First-principles data

| compound | space group | case | method | theoretical bandgap energy [eV] |
|---|---|---|---|---|
| In$_3$PAsSb(100) surface | #44 | film 8.7 angstroms in thickness | r2SCAN meta-GGA | 0.91 |